Computed values

| compound | functional | result |
|---|---|---|
| R3m NiS(11-20)/I4/mmm Rb2CaH4(001) | r2SCAN+rVV10 | shortest interatomic distance across the interface 1.49 Å; interfacial dipole energy 2.13 eV |
| Fm-3m TaC(100)/Fm-3m GeTe(100) | r2SCAN+rVV10 | shortest interatomic distance across the interface 2.09 Å; interfacial dipole energy -0.54 eV |
| P6_3/mmc C(0001)/C2/c SrGa4O7(110) | r2SCAN+rVV10 | shortest interatomic distance across the interface 2.85 Å; interfacial dipole energy -0.300 eV |
| Pm-3m NbIr3(110)/C2/m Al2O3(100) | r2SCAN+rVV10 | shortest interatomic distance across the interface 2.21 Å; interfacial dipole energy 0.850 eV |
| P63/mmc TiSe(10-10) on Immm Rb2PtS2(011) | r2SCAN+rVV10 | shortest interatomic distance across the interface 3.34 Å; interfacial dipole energy 1.35 eV |
| Pnma Ni2Si(001)/P3_121 GaAsO4(01-12) | r2SCAN+rVV10 | shortest interatomic distance across the interface 1.72 Å; interfacial dipole energy -0.44 eV |
| Fm-3m Co(111) on I4/mmm K2UO4(001) | r2SCAN+rVV10 | shortest interatomic distance across the interface 2.03 Å; interfacial dipole energy 2.69 eV |
| P4/mbm V3B2(100)/R3m InGaZnO4(11-20) | r2SCAN+rVV10 | shortest interatomic distance across the interface 1.91 Å; interfacial dipole energy -0.493 eV |
| Fd-3m Si(100)/I-42d SiO2(100), lattice match 3 | r2SCAN+rVV10 | shortest interatomic distance across the interface 1.63 Å |
| P2_13 RhSi(110)/I-42d ZnGeAs2(110) | r2SCAN+rVV10 | shortest interatomic distance across the interface 2.34 Å; interfacial dipole energy 0.436 eV |
| I4/mmm In(001)/F-43m GaN(100), lattice match 2 | r2SCAN+rVV10 | shortest interatomic distance across the interface 2.20 Å; interfacial dipole energy 0.146 eV |
| I4_1md TaP(101)/P6_3/mmc InGaO3(10-10) | r2SCAN+rVV10 | shortest interatomic distance across the interface 1.92 Å; interfacial dipole energy 0.21 eV |
| Pm-3m Sr3SnO(111)/R-3m YOF(0001) | r2SCAN+rVV10 | shortest interatomic distance across the interface 2.40 Å; interfacial dipole energy 0.89 eV |
| P-3m1 PtSe2(0001)/P6_3/mmc LaSeF(0001) | r2SCAN+rVV10 | shortest interatomic distance across the interface 2.82 Å; interfacial dipole energy 0.59 eV |
| P6/mmm TaB2(10-11) on Fm-3m Li2O(111) | r2SCAN+rVV10 | shortest interatomic distance across the interface 2.03 Å; interfacial dipole energy 2.88 eV |
| Pm-3m TaIr3(110) on P213 RuSi(110) | r2SCAN+rVV10 | shortest interatomic distance across the interface 2.41 Å; interfacial dipole energy -0.58 eV |
| Fm-3m Ca(111)/P-3m1 CaZn2P2(0001) | r2SCAN+rVV10 | shortest interatomic distance across the interface 2.95 Å; interfacial dipole energy -1.08 eV |
| Fm-3m TbTe(100)/P6_3/mmc Na3As(0001) | r2SCAN+rVV10 | shortest interatomic distance across the interface 2.86 Å; interfacial dipole energy 1.63 eV |
| Pmmn Ag3Sn(100)/F-43m InSb(110) | r2SCAN+rVV10 | shortest interatomic distance across the interface 2.81 Å; interfacial dipole energy 0.225 eV |
| I4/m Nb5Te4(100)/Pnma Sr3SiO(100) | r2SCAN+rVV10 | shortest interatomic distance across the interface 3.40 Å; interfacial dipole energy 1.95 eV |
| P4_2/n Nb3Si(110)/Pm-3m LaAlO3(110) | r2SCAN+rVV10 | shortest interatomic distance across the interface 2.07 Å; interfacial dipole energy 0.93 eV |
| Pm-3m MgAu(100)/Pnna GeAsSe(001) | r2SCAN+rVV10 | shortest interatomic distance across the interface 2.56 Å; interfacial dipole energy -1.13 eV |
| P-31m Ta2N(11-2-1)/R-3m Bi2Se3(0001) | r2SCAN+rVV10 | shortest interatomic distance across the interface 2.53 Å; interfacial dipole energy -0.89 eV |
| Fm-3m Co2MnSi(110)/P4/nmm SnO(001) | r2SCAN+rVV10 | shortest interatomic distance across the interface 2.41 Å; interfacial dipole energy 0.87 eV |